First-principles data

crystal, space group, case, functional, remark, ω_max(Γ) [1/cm]
Hg2Zn3SSe4, R3m, -, PBEsol, without LO-TO splitting, 309
CrSnRuO6, P4_2nm, -, PBEsol+U, without LO-TO splitting, 742
Pt2InSn, P4/mmm, -, PET-OMAD-S (machine-learned potential), without LO-TO splitting, 157
Ba2AuCu, R3m, -, HSE06, without LO-TO splitting, 125
MgZnGeSe4, I-4, -, PBEsol, without LO-TO splitting, 280
A15 Cr3Ge, -, (001)-plane biaxial strain: -1%, r²SCAN, without LO-TO splitting, 345
ZnN2F2, C2/m, at a pressure of 0.5 GPa, SevenNet-l3i5+D3(BJ) (machine-learned potential), without LO-TO splitting, 2427
RhIn2, Fm-3m, -, PBEsol, without LO-TO splitting, 168